According to hybrid DFT (HSE06), Ti6Si2C (P4/mmm) has an E_f of -0.6 eV atom⁻¹.
According to r2SCAN+rVV10 shifted to the HSE06 gap, C₃₆H₃₀Br₂MnO₂P₂ (P1) has a photon energy hν at the 1 per micron onset of direct absorption of 4.37 eV, a calculated excess of the optical onset over the energy gap of 0.19 eV, a photon energy hν at the 10 per micron onset of direct absorption of 5.50 eV, a direct contribution to the absorption coefficient at 589 nm of 0.00 per μm and an ideal solar conversion efficiency of a 0.5 micron thick PV cell without phonon-assisted absorption of 0.0 %.
According to DFT (r2SCAN), GaCo₃Zr₃ (Cmcm) has a plasma frequency of 3.33 eV, a root mean square (RMS) electron velocity on the Fermi surface of 3.19 ×10⁵ m/s, a ρλ of 15.6 ×10⁻¹⁶ Ω m², a plasma frequency along the direction where it is lowest of 2.39 eV, an ω_p,max of 4.63 eV and a resistivity scaling figure of merit ρλ for the best axis of 9.29 ×10⁻¹⁶ Ω m².
At the r2SCAN with HSE06 band edges level, Hᵢ in strontium dialuminate (C2/c) (growth conditions giving the lowest defect formation energy) shows a formation energy for E_F in the middle of the band gap of 1.11 eV.